| Formula | Symmetry | Method | Remark | Result |
|---|---|---|---|---|
| rhombohedral ordered Hg0.125Cd0.375Zn0.5Te | R3m, #160 | PBEsol | - | unit cell volume (hexagonal axes, 48 atoms) 1491 Å³; volume per atom 31.06 Å³ |
| tetragonal ScCuAg | I4mm, #107 | PET-OMat-S (machine-learned potential) | - | unit cell volume (6 atoms) 102.5 Å³; volume per atom 17.08 Å³ |
| hexagonal MoCo3 | P-6m2, #187 | r2SCAN | doubtful | unit cell volume (4 atoms) 48.35 Å³ |
| cubic Rb2NaFeF6 | Fm-3m, #225 | r2SCAN | - | unit cell volume (40 atoms) 600.8 Å³ |
| trigonal In3Al3P2Sb4 | P3m1, #156 | MS0 | - | unit cell volume (Z = 1) 348.6 Å³ |
| spinel ZnIn2O4 | Fd-3m, #227 | PBEsol | - | unit cell volume (Z = 8) 709.1 Å³ |
| tetragonal PbGe | I-4m2, #119 | PBEsol | - | unit cell volume (Z = 2) 99.58 Å³ |
| monoclinic Cs2Hg2Se3 | C2/m, #12 | PBEsol | - | unit cell volume 485.5 Å³; number of formula units Z 2; volume per atom 34.68 Å³ |
| orthorhombic AlO | Immm, #71 | LDA | - | unit cell volume (8 atoms) 98.20 Å³ |
| Hf3TaN | Pm-3m | WC | - | unit cell volume (5 atoms) 86.19 Å³ |
| monoclinic MnP4O12 | P2_1, #4 | r²SCAN+U | - | unit cell volume 472.3 Å³; number of atoms in the cell 34 |
| quartz (SiO2) | P3_121, #152 | PBE | - | unit cell volume (9 atoms) 117.1 Å³ |
| trigonal SnSi2 | P-3m1, #164 | LDA | - | unit cell volume (6 atoms) 139.9 Å³; volume per atom 23.32 Å³ |
| orthorhombic Sc4AsSe3 | Cmmm, #65 | r2SCAN | - | unit cell volume 327.5 Å³; number of formula units Z 2 |
| orthorhombic Ti3Os | Immm, #71 | optB88-vdW | - | unit cell volume 125.7 Å³; number of formula units Z 2 |
| Mo2Zr2TiN5 | R-3m | WC | - | unit cell volume (hexagonal axes, Z = 3) 318.1 Å³; volume per atom 10.60 Å³ |